Simulation summary

At the r2SCAN+rVV10 level, CH glass (atomic ratio C:H = 54:46, 1.783 g/cm3) (remark: a learned potential made the glass) shows a Young's modulus of 103.773 GPa, a mean coordination of 3.424, a mean bond length of 1.471 Å, a formation energy of 0.085 eV/atom and a pressure of 8.168 GPa.